Calculated properties

Na3LuCl6 [#148] by r2SCAN+rVV10 -> formation energy -2.33 eV per atom
Ca2ZnAsP [Cmc21], neutral Zn vacancy, Zn-rich by r²SCAN -> defect formation energy (no ionic relaxation) 2.69 eV, net moment change 0.0 Bohr magnetons